crystal & symmetry & method & result \\
\hline
RbAsSe2 & C2/c & r2SCAN+rVV10 & electron effective mass along a direction 23° from [101] 0.51 m₀; electron effective mass m$_{e}$* along the b direction 3.0 m₀; electron effective mass along a direction 24° from [10$\bar{1}$] 3.6 m₀ \\
O5 Pa1 Ta1 & #15 & DFT (r2SCAN) & electron effective mass m$_{e}$* along the c direction 0.70 m₀; electron effective mass m$_{e}$* along the b direction 0.78 m₀ \\
Ag1 H6 Ir1 Li2 & #164 & DFT (r2SCAN) & effective mass of electrons in the (001) plane 0.46 m₀; electron effective mass m$_{e}$* along the c direction 0.60 m₀ \\
PbSn2GeBr8 & P2/m & r2SCAN+rVV10 & electron effective mass along [10$\bar{1}$] 0.19 m₀; electron effective mass m$_{e}$* along the b direction 0.93 m₀; electron effective mass along [101] 1.3 m₀ \\
Li1 Mn2 O10 P2 & #1 & r2SCAN+U & electron effective mass m$_{e}$* along the c direction 1.6 m₀; electron effective mass perpendicular to the ac plane 41 m₀ \\
C$_{12}$H$_{19}$N$_{5}$O$_{2}$ & #2 & r2SCAN+rVV10 & electron effective mass along a direction 7° from [10$\bar{1}$] 3.4 m₀; electron effective mass along a direction 6° from [101] 4.9 m₀ \\
C$_{24}$H$_{20}$O$_{4}$PRe & #82 & r2SCAN+rVV10 & effective mass of electrons in the (001) plane 29 m₀; electron effective mass m$_{e}$* along the c direction 3.0 m₀ \\
Cr3 F1 O12 Sr5 & #173 & r2SCAN+U & effective mass of electrons in the (001) plane 14 m₀; electron effective mass m$_{e}$* along the c direction 11 m₀ \\
F1 Fe2 Li2 O9 P2 & #1 & r2SCAN+U & electron effective mass along a direction 11° from [110] 11 m₀; electron effective mass m$_{e}$* at 14° from the (001) normal 40 m₀; electron effective mass along a direction 9° from [1$\bar{1}$0] 46 m₀ \\
Ag1 Bi1 Br4 & #10 & r2SCAN+rVV10 & electron effective mass m$_{e}$* along the b direction 0.26 m₀; effective electron mass at 6° to the a* axis 0.77 m₀; m$_{e}$* at 6° from c 1.9 m₀ \\
LiBaCeS3 & Cmcm & r2SCAN+rVV10 & m$_{e}$*[100] 0.44 m₀; electron effective mass m$_{e}$* along the b direction 0.59 m₀; electron effective mass m$_{e}$* along the c direction 0.90 m₀ \\
Br5 Ga1 Li4 & #156 & r2SCAN+rVV10 & effective mass of electrons in the (001) plane 0.97 m₀ \\
Ag1 Cl4 Rb1 Zn1 & #11 & r2SCAN+rVV10 & m$_{e}$* at 3° from a 0.40 m₀; electron effective mass m$_{e}$* along the b direction 0.41 m₀; electron effective mass m$_{e}$* at 3° from the (001) normal 0.45 m₀ \\
Ag1 Mo1 O6 Sb1 & #163 & DFT (r2SCAN) & effective mass of electrons in the (001) plane 0.54 m₀; electron effective mass m$_{e}$* along the c direction 6.8 m₀ \\
MgAl6O10 & Cm & DFT (r2SCAN) & electron effective mass m$_{e}$* along the b direction 0.43 m₀; m$_{e}$*[100] 0.44 m₀ \\
Ni3 O9 Sr4 & #150 & r2SCAN+U & effective mass of electrons in the (001) plane 7.6 m₀; electron effective mass m$_{e}$* along the c direction 8.0 m₀ \\